CaWO4 in I41/a, +2% uniaxial strain along [001]; RS-DDH; calculated energy gap: 6.75 eV
Cu2ZrY in P4/mmm, tetragonal; r²SCAN; calculated energy gap: 0.00 eV
W3S2Te4 in P3m1, trigonal; rev-vdW-DF2; calculated energy gap: 0.00 eV
Cs3AgF4 in Immm; PBEsol0; calculated energy gap: 4.72 eV
Ru5Cr in P-62m, hexagonal; GGA-PBEsol; calculated energy gap: 0.00 eV
Mn2Ca2LiP3 in P6_3/mmc, hexagonal; r²SCAN; calculated energy gap: 0.12 eV
PdCs2H4 in I4/mmm, tetragonal; HSE; calculated energy gap: 3.66 eV
BaTlSBr in R3m, rhombohedral; HSE; calculated energy gap: 3.42 eV
Te4As3PS2 in Cm, monoclinic; MN12-SX; calculated energy gap: 0.88 eV
PbCd4S5 in R3m, rhombohedral; HSE; calculated energy gap: 2.13 eV
AlFeNaH6 in P312, trigonal, (0001)-plane biaxial strain: +1.5%, cell clamped out of plane; B3LYP; calculated energy gap: 3.45 eV
VPaCeO6 in P-31c, trigonal; HSE; calculated energy gap: 1.62 eV
TaNaCs2Se4 in I-42m, tetragonal; r²SCAN; calculated energy gap: 2.43 eV
lithium orthoniobate in C2/m, monoclinic; HSE; calculated energy gap: 3.85 eV
SnCd2LaGe in I4mm, tetragonal; HSE; calculated energy gap: 0.00 eV
Nb15VAl7SiC8 in P3m1; r²SCAN; calculated energy gap: 0.00 eV
ZnNiSi2O6 in C2/c; HSE; calculated energy gap: 5.26 eV
Ba3P2Se4O4 in P-1, triclinic; DD-r²SCANH with spin-orbit coupling; calculated energy gap: 3.09 eV
Sn2BaLi3 in C2/m, monoclinic; r²SCAN; calculated energy gap: 0.00 eV
NbMg3SbO8 in R3m, rhombohedral; r²SCANh; calculated energy gap: 3.58 eV
SrHf0.25Sn0.75O3 in I4/mcm, random alloy; HSE (remark: The cell didn't keep the structure that is given, since the atoms of one kind of site moved 0.32 Å together, so its values are those of a distorted form); calculated energy gap: 4.27 eV
LaNiO2 in P4/mmm; DFT-LDA; calculated energy gap: 0.00 eV
PtTeSe in P21/m; HSE; calculated energy gap: 0.00 eV
Hf2VPd in P4/mmm; r²SCAN; calculated energy gap: 0.00 eV